Simulation summary

With r²SCAN+D3(BJ), we obtain for a sheet of Mo2SSe3 [P2/m] (2 layers) a cleavage energy of 0.5 J/m². Calculations on a 2D form of SSeSn2 [No. 38] (4 layers) with rev-vdW-DF2 yield a cleavage energy of 0.5 J/m². With PBE+D3(BJ), we obtain for a 2D form of Bi2Te3-type In2Te3 (3 layers) a cleavage energy of 0.5 J/m². With DFT-LDA, we obtain for a sheet of WSSe [P-3m1] (3 layers) a cleavage energy of 0.2 J/m².